formula; space group; functional; result
Ge2Sb2Se5; P-3m1; optB86b-vdW; "conventional cell volume (9 atoms) 230.7 Å³; volume per atom 25.63 Å³"
ordered InP0.75As0.25; R-3m; MACE-MPA-0 (machine-learned potential); "conventional cell volume (hexagonal axes) 520.0 Å³; number of atoms in the cell 24"
InTe-II; -; DFT-PBEsol; "conventional cell volume (Z = 4) 233.6 Å³; volume per atom 29.20 Å³"
MnP-type WP; -; PET-OMat-S (machine-learned potential); "conventional cell volume 117.3 Å³; number of formula units Z 4"
L12 Co3Nb; -; DFT-PBEsol; "conventional cell volume (Z = 1) 46.00 Å³; volume per atom 11.50 Å³"
ZnSiN2; R3m; MACE-MPA-0 (machine-learned potential); "conventional cell volume (hexagonal axes) 130.3 Å³; number of atoms in the cell 12"
CuSbSe2; R3m; SevenNet-l3i5 (machine-learned potential); "conventional cell volume (hexagonal axes, 12 atoms) 322.3 Å³; volume per atom 26.86 Å³"
Co4Cu2AgIr; P3m1; MACE-MPA-0 (machine-learned potential); "conventional cell volume 107.4 Å³; number of atoms in the cell 8; volume per atom 13.42 Å³"
GaSb; -; DFT (r2SCAN); conventional cell volume (8 atoms) 230.6 Å³
Mg2LiGe; Fm-3m; MACE-MPA-0 (machine-learned potential); conventional cell volume (Z = 4) 295.6 Å³
TcCsCl6; R-3; r²SCAN+rVV10; conventional cell volume (hexagonal axes, 24 atoms) 639.4 Å³
AlIn2Sb3; Imm2; PET-OMat-S (machine-learned potential); "conventional cell volume (Z = 2) 411.0 Å³; volume per atom 34.25 Å³"
Zn3Y5; P6_3/mcm; SevenNet-0 (machine-learned potential); conventional cell volume (16 atoms) 421.1 Å³
Mo2W2TaC5; P3m1; DFT-PBEsol; "conventional cell volume 104.2 Å³; number of atoms in the cell 10"
Al3Cu3Ag2; C2/m; DFT-PBEsol; conventional cell volume (16 atoms) 225.9 Å³
ZnMg2TeO6; P-1; PBE0; "conventional cell volume 223.4 Å³; number of atoms in the cell 20"